First-principles data

We ran r2SCAN on orthorhombic Pa₂NHSe₂ [Ibam] and found that its average Pa Bader charge is 2.20 e, its average N Bader charge is -1.59 e, its average H Bader charge is -0.63 e and its average Se Bader charge is -1.09 e.
We ran r2SCAN+rVV10 on K2CuAuCl6 [I4/mmm] and found that its atomic volume is 24.9 Å3/atom.
We ran PET-OMat-S (machine-learned potential) on MoAl2 [Cmmm] (remark: without LO-TO splitting) and found that its maximum zone-center phonon frequency (no LO-TO splitting) is 395 cm⁻¹.
We ran r2SCAN-L on tetragonal PtAlIn [P4/nmm] (+2.25% strain along the [100] axis, no transverse cell relaxation) and found that its computed bandgap is 0.00 eV.
We ran r2SCAN+rVV10 on monoclinic C₁₀H₁₇Br₂N₃ [P2₁] and found that its minimum hydrogen–nitrogen bond distance d_min is 1.02 Å, its minimum carbon–hydrogen bond distance d_min is 1.08 Å, its minimum carbon–nitrogen bond distance d_min is 1.33 Å and its minimum hydrogen–bromine bond distance d_min is 2.22 Å.
When orthorhombic C₁₄H₁₂Ag₂N₈S₂ [Aea2] is calculated with r2SCAN+rVV10 shifted to the HSE06 gap, the computed onset energy in excess of the band gap Eg is 0.74 eV, the direct absorption onset at α = 10 μm⁻¹ is 3.49 eV, the coefficient of direct absorption for 589 nm light is 0.00 per μm and the ideal solar conversion efficiency of a 0.5 micron thick PV cell without phonon-assisted absorption is 3.4 %.
When trigonal BaSr₂Sb₂ [P3̄m1] is calculated with PBEsol (remark: doubtful), the average ε∞ is 9.879, the average κL at room temperature is 1.542 W m⁻¹ K⁻¹, the in-plane (⊥ c) lattice thermal conductivity at room temperature is 1.644 W m⁻¹ K⁻¹, the κL,c(300 K) is 1.336 W m⁻¹ K⁻¹, the average lattice thermal conductivity of the isotopically pure crystal at room temperature is 1.544 W m⁻¹ K⁻¹ and the long-wavelength index of refraction (isotropic average) is 3.143.
When W2Re10C7 [P63/mmc] is calculated with r2SCAN, the bulk modulus B is 420 GPa.
When Fm-3m RbI(110) on F-43m GaN(110) is calculated with r2SCAN+rVV10 with HSE06 band edges, the VBO (RbI − GaN) is -0.585 eV and the CBO (RbI − GaN) is 1.02 eV.
When triclinic Mg₂ScMoO₆ [P1] is calculated with r2SCAN+U, the Mo NQCC (absolute value) is 5.68 MHz and the highest zero-field quadrupole resonance frequency of the Mo nuclei is 1.70 MHz.
We ran r2SCAN+U on trigonal LiBiCoF₆ [P3̄1c] and found that its E_form is -2.64 eV/atom.
We ran HSE06 on an Al dopant on a Sc site in Sc₄₀O₆₀ glass (at.%) (mean of the individual site values) (remark: this method failed its lab check; a learned potential made the glass; the carrier often lies away from the defect) and found that its (0/+) level relative to the valence band maximum is 0.97 eV, its donor ionization energy (0/+) is 4.51 eV, its acceptor ionization energy (−/0) is 5.04 eV and its (−/0) level's depth below the conduction band minimum is 0.44 eV.